Simulation summary

[r2SCAN] Ca2PdZn4Si3 [#115]: plasma frequency ωp = 4.25 eV, Fermi-surface rms average of vF = 6.44 ×10⁵ m/s, bulk resistivity × electron mean free path = 19.3 ×10⁻¹⁶ Ω m², lowest plasma frequency ωp = 2.92 eV, largest principal plasma frequency = 4.77 eV, ρλ along the most favorable axis = 15.3 ×10⁻¹⁶ Ω m²